Ga$_{3}$MgLa in Cmcm; DFT (r2SCAN); Re ε$_{r}$ at 633 nm wavelength 2.1; ε″(633 nm) 19
Al$_{2}$PdRu in P4/mmm; DFT (r2SCAN); elastic modulus c$_{11}$ 327 GPa; elastic modulus c$_{12}$ 146 GPa; elastic modulus c$_{13}$ 118 GPa; elastic modulus c$_{33}$ 336 GPa; elastic modulus c$_{44}$ 101 GPa; elastic modulus c$_{66}$ 125 GPa
NiCa$_{2}$P$_{2}$ in C2/m; DFT (r2SCAN); plasma frequency 2.57 eV; root-mean-square Fermi velocity 3.57 ×10⁵ m/s; product of resistivity and mean free path 29.9 ×10⁻¹⁶ Ω m²; lowest plasma frequency ω$_{p}$ 0.93 eV; maximum Drude plasma frequency 3.94 eV; resistivity scaling figure of merit ρλ for the best axis 14.4 ×10⁻¹⁶ Ω m²
Ca4Ni3Ga in Pmm2; DFT (r2SCAN); imaginary dielectric function ε$_{2}$ (interband only) at 0.5 eV 49; imaginary dielectric function ε$_{2}$ (interband only) at 0.75 eV 37; imaginary dielectric function ε$_{2}$ (interband only) at 1 eV 28; imaginary dielectric function ε$_{2}$ (interband only) at 1.25 eV 17; imaginary dielectric function ε$_{2}$ (interband only) at 1.5 eV 19; imaginary dielectric function ε$_{2}$ (interband only) at 2 eV 13
MgAl in C2/m; DFT (r2SCAN); electronic density of states near the Fermi level (within about 0.2 eV) 0.385 states/eV per atom
Fe2(C2O4)(HPO4)2·4H2O in P21/c; r2SCAN+U+rVV10; E$_{hull}$ 23 meV atom⁻¹; crystal density 2.57 g/cc
palladium silicide (Pd$_{2}$Si) in P$\bar{6}$2m; DFT (PBE); cell length c 3.528 Å; vs lab value: a = 6.49, c = 3.45 Å (C22 type)
Cu3Se2 in R32, +1.2% biaxial strain in the (0001) plane; DFT (r2SCAN); electronic density of states near the Fermi level (within about 0.2 eV) 0.797 states/eV per atom; total energy per atom referenced to zero strain 0.747 meV atom⁻¹; mean in-plane normal stress in the tension-positive convention 0.957 GPa